Calculated properties

DFT-r2SCAN gives Mg7Pd2In2 (Immm) a 4d-projected electron count per Pd site in the occupied bands of 9.6, an occupied Pd 4d band centre relative to E_F of -3.40 eV, a 5s-projected electron count per In site in the occupied bands of 1.5, an occupied In 5s band centre relative to E_F of -5.67 eV, a 5p-projected electron count per In site in the occupied bands of 3.2 and an occupied In 5p band centre relative to E_F of -2.52 eV.

DFT-r2SCAN gives NaGdP2S6 (P-1) a 5d-projected electron count per Gd site in the occupied bands of 1.7, a 4f-projected electron count per Gd site in the occupied bands of 7.1, an occupied Gd 4f band center relative to the valence band maximum of -4.48 eV, a 3p-projected electron count per P site in the occupied bands of 2.9, a 3p-projected electron count per S site in the occupied bands of 4.6 and an occupied S 3p band center relative to the valence band maximum of -2.18 eV.

r2SCAN+rVV10 gives MgGaTe3 (P2_1/m) a 4s-projected electron count per Ga site in the occupied bands of 1.2, an occupied Ga 4s band centre relative to E_F of -7.40 eV, a 4p-projected electron count per Ga site in the occupied bands of 1.8, a 5s-projected electron count per Te site in the occupied bands of 1.8, an occupied Te 5s band centre relative to E_F of -11.36 eV and a 5p-projected electron count per Te site in the occupied bands of 4.5.

DFT-r2SCAN predicts that Dy6Ni2Ga (Immm) has a 5d-projected electron count per Dy site in the occupied bands of 2.1, an occupied Dy 5d band centre relative to E_F of -1.62 eV, a 3d-projected electron count per Ni site in the occupied bands of 8.8, an occupied Ni 3d band centre relative to E_F of -2.14 eV, a 4s-projected electron count per Ga site in the occupied bands of 1.2 and an occupied Ga 4s band centre relative to E_F of -6.28 eV.

r2SCAN+rVV10 predicts that Ba(PF6)2 (P-4m2) has a 5p-projected electron count per Ba site in the occupied bands of 6.0, an occupied Ba 5p band center relative to the valence band maximum of -8.68 eV, a 3p-projected electron count per P site in the occupied bands of 0.8, an occupied P 3p band center relative to the valence band maximum of -5.22 eV, a 2p-projected electron count per F site in the occupied bands of 5.6 and an occupied F 2p band center relative to the valence band maximum of -2.15 eV.

DFT-r2SCAN predicts that Mg2In6Ga (C2/m) has a 5s-projected electron count per In site in the occupied bands of 1.3, an occupied In 5s band centre relative to E_F of -5.02 eV, a 5p-projected electron count per In site in the occupied bands of 2.0, an occupied In 5p band centre relative to E_F of -3.40 eV, a 4s-projected electron count per Ga site in the occupied bands of 1.4 and an occupied Ga 4s band centre relative to E_F of -5.79 eV.

DFT-r2SCAN predicts that La2Sc4Sn3O2 (I4/mmm) has a 5d-projected electron count per La site in the occupied bands of 2.1, an occupied La 5d band centre relative to E_F of -2.05 eV, a 4f-projected electron count per La site in the occupied bands of 0.1, an occupied La 4f band centre relative to E_F of -1.63 eV, a 3d-projected electron count per Sc site in the occupied bands of 1.6 and an occupied Sc 3d band centre relative to E_F of -2.64 eV.

DFT-r2SCAN gives Bi2Ti2O7 (C2/m) a 2p-projected electron count per O site in the occupied bands of 4.9 and an occupied O 2p band center relative to the valence band maximum of -2.67 eV.